With DFT-r2SCAN, we obtain for NbCoRh2 (P4/mmm, no. 123) a magnetic moment of 0.00 μB/formula unit.
With DFT-r2SCAN, we obtain for PtRhO4 (Cmmm, no. 65) (remark: the magnetic order is undecided) a total magnetic moment per formula unit of 0.88 μB.
With DFT-r2SCAN, we obtain for Cs5SiAs3 (P-62m, no. 189) a magnetic moment per formula unit of 0.00 μB.
Calculations on Hf2ZrN4 (Cmcm) with DFT-r2SCAN yield a net magnetic moment of 0.00 μB/formula unit.
With DFT-r2SCAN, we obtain for Fe2BeAs2 (P2_1/m, no. 11) a total magnetic moment per formula unit of 0.00 μB.
Calculations on YAu3P2 (Cmcm, no. 63) with r2SCAN+rVV10 yield a total magnetic moment of 0.00 μB per formula unit.
With r2SCAN+rVV10, we obtain for CuRuO5 (Cmcm, no. 63) a net magnetic moment of 0.00 μB per formula unit.
With DFT-r2SCAN, we obtain for Ru9B7P (Pm, no. 6) a total magnetic moment of 0.00 μB per formula unit.
With r2SCAN+rVV10, we obtain for K2PbCr2O8 (R-3m, no. 166) a total magnetic moment of 0.00 μB/formula unit.
Calculations on Cs2KAg2Cl5 (Immm, no. 71) with r2SCAN+rVV10 yield a total spin moment of 0.00 μB/formula unit.
With PBE0, we obtain for perovskite NdScO3 (remark: 4f moments left out) a magnetic moment per formula unit of 0.00 μB.
With DFT-r2SCAN, we obtain for AgMnRhF6 (P4_2nm, no. 102) a net magnetic moment of 0.00 μB per formula unit.
Calculations on Ca3LaMn2Ir2O12 (P1, no. 1) with r2SCAN+U yield a magnetic moment per formula unit of 5.0 μB.
Calculations on Pt7InGe2 (I4/mmm) with DFT-r2SCAN yield a magnetic moment of 0.00 μB per formula unit.
Calculations on Li5Mn3Si2O10 (P1, no. 1) with PBE+U (remark: another spin order may be lower) yield a magnetic moment of 4.0 μB per formula unit.
Calculations on HfTaV4 (F-43m, no. 216) with DFT-r2SCAN (remark: the magnetic order is undecided) yield a net magnetic moment of 1.91 μB/formula unit.
Calculations on LuCuSi (P6_3/mmc, no. 194) with DFT-r2SCAN yield a magnetic moment per formula unit of 0.00 μB.
Calculations on In2GaAlTe4 (P3m1, no. 156) with DFT-r2SCAN yield a magnetic moment per formula unit of 0.00 μB.
Calculations on VTe2 (P-3m1) with vdW-DF2 (remark: other calculations of this phase find no net moment) yield a magnetic moment per formula unit of 1.23 μB.
With r2SCAN0, we obtain for CaPbF6 (Fm-3m, no. 225) a net magnetic moment of 0.00 μB per formula unit.
With DFT-PBE, we obtain for TiFeSb4 (I422, no. 97) (remark: another spin order may be lower) a magnetic moment of 2.20 μB/formula unit.
With DFT-r2SCAN, we obtain for PdBi (P6_3/mmc, no. 194) a magnetic moment of 0.00 μB per formula unit.
Calculations on CsPO2F2 (Pnma) with PBE0 yield a net moment per formula unit of 0.00 μB.
With DFT-r2SCAN, we obtain for TlAgMgCdSe4 (I-4, no. 82) a total spin moment per formula unit of 0.00 μB.
Calculations on CaTiF5 (C2/c, no. 15) with r2SCAN+rVV10 yield a total spin moment of 1.00 μB per formula unit.
With DFT (LDA), we obtain for NaAg3VTe4 (P-43m, no. 215) (remark: another spin order may be lower) a total spin moment of 1.00 μB/formula unit.
Calculations on NdTeF (P4/nmm, no. 129) with r2SCAN+rVV10 (remark: 4f moments left out) yield a net moment per formula unit of 0.00 μB.
With DFT-r2SCAN, we obtain for Cr3CAs (Cmcm) a net magnetic moment of 2.98 μB/formula unit.
Calculations on Sr3V2P2O6 (C2/m) with r2SCAN+U yield a total spin moment of 0.00 μB per formula unit.
Calculations on ZnBe2Se3 (Cc, no. 9) with DFT-r2SCAN yield a total magnetic moment per formula unit of 0.00 μB.
With DFT-r2SCAN, we obtain for Ni4Cu20Be22PbSn (P4mm, no. 99) (remark: the magnetic order is undecided) a total magnetic moment per formula unit of 0.45 μB.
Calculations on CuPtF6 (Cc, no. 9) with r2SCAN+U yield a net moment of 1.00 μB/formula unit.